Computed values

When Fe2CuPt [P4/mmm] is calculated with MACE-MPA-0 (machine-learned potential), the conventional cell volume (4 atoms) is 52.25 Å³ and the volume per atom is 13.06 Å³.

We ran PET-MAD-S 1.6 (machine-learned potential) on Sn3GeSi2 [Imm2] and found that its cell volume V is 333.3 Å³, its number of formula units Z is 2 and its volume per atom is 27.77 Å³.

When CuSO4 [Pnma] is calculated with DFT-PBEsol, the conventional cell volume (Z = 4) is 273.8 Å³.

We ran PET-OMat-S (machine-learned potential) on ThSe2 [P4/nmm] and found that its volume of the unit cell (6 atoms) is 158.2 Å³.